DFT results

MgZnAgF5 in Cmc2_1
functional: LDA
unit cell volume (32 atoms): 387.2 Å³
volume per atom: 12.10 Å³

Cr3Ag4CuO8 in P2
functional: PBE+U
unit cell volume: 188.0 Å³
number of atoms in the cell: 16
volume per atom: 11.75 Å³

GaSc2AlN4 in P2/m
functional: r2SCAN
volume of the conventional unit cell: 81.19 Å³
number of formula units Z: 1

GaO in P41212
functional: r2SCAN
unit cell volume (Z = 8): 256.6 Å³

ScZrNi2 in Fm-3m
functional: PBEsol
unit cell volume: 249.3 Å³
number of atoms in the cell: 16

Cu3P in Pm-3m
functional: HISS
volume of the conventional unit cell: 84.93 Å³
number of formula units Z: 1

AgSi23O48 in P1
functional: r2SCAN
cell volume (72 atoms): 1690 Å³
volume per atom: 23.47 Å³

Sn3Ge3Si2 in Fmm2
functional: LDA
volume of the unit cell: 803.3 Å³
number of formula units Z: 4
volume per atom: 25.10 Å³

AlSc2Ga3N6 in P3m1
functional: PET-MAD-S 1.6 (machine-learned potential)
cell volume: 117.8 Å³
number of formula units Z: 1

CsRbLi2BrCl3 in Cm
functional: r2SCAN
cell volume: 474.0 Å³
number of atoms in the cell: 16

cubic perovskite PbGeO3
functional: r2SCAN
conventional cell volume (5 atoms): 56.90 Å³

NaLi2AlF6 in I4_1/acd
functional: r2SCAN
unit cell volume (Z = 16): 1715 Å³

InB2N2P in Cm
functional: PBEsol
conventional cell volume: 359.8 Å³
number of formula units Z: 4

Pt3PdGeSi3 in Pm
functional: PET-MAD-S 1.6 (machine-learned potential)
unit cell volume (Z = 1): 122.9 Å³

hexagonal MnPtGa in P63/mmc
functional: PET-OMat (a learned potential that was trained on PBE), at its own relaxed structure and not DFT's
conventional cell volume (Z = 2): 90.48 Å³
volume per atom: 15.08 Å³

Nb2WSi3Ge3 in C2
functional: PET-OMAD-S (machine-learned potential)
conventional cell volume: 265.6 Å³
number of formula units Z: 2